First-principles data

| compound | symmetry | method | remark | energy difference ΔE with respect to the Pmmm ordered configuration [meV per atom] |
|---|---|---|---|---|
| Cd3 Mg1 S3 Se1 | Fmmm, orthorhombic | WC | doubtful: it includes the strain energy of another functional's geometry | -3.215 |